DFT results

HfSe2 (space group P-3m1) by AMSET without the carriers' screening of phonons (r2SCAN's bands fitted to HSE06's, with spin-orbit coupling) → AMSET electron drift mobility at T = 600 K 15 cm2/V·s, peak n-type thermoelectric power factor S²σ at 600 K from AMSET 28.2 μW/(cm K²), n-type Seebeck coefficient S (10¹⁹ cm⁻³, 600 K, AMSET) -456 uV/K, maximum n-type thermoelectric figure of merit at 600 K for an assumed κL 0.77, AMSET-calculated n-type mobility at 600 K along the axis with the second-highest mobility 21 cm2/V·s, intrinsic electron–polar-phonon scattering rate at 600 K 227.9 per ps
spinel In2HgS4 by AMSET without the carriers' screening of phonons (r2SCAN's bands fitted to HSE06's, with spin-orbit coupling) → AMSET electron drift mobility at T = 600 K 131 cm2/V·s, peak n-type thermoelectric power factor S²σ at 600 K from AMSET 3.1 μW/(cm K²), n-type Seebeck coefficient S (10¹⁹ cm⁻³, 600 K, AMSET) -133 uV/K, maximum n-type thermoelectric figure of merit at 600 K for an assumed κL 0.16, AMSET-calculated n-type mobility at 600 K along the axis with the second-highest mobility 131 cm2/V·s, intrinsic electron–polar-phonon scattering rate at 600 K 107.5 per ps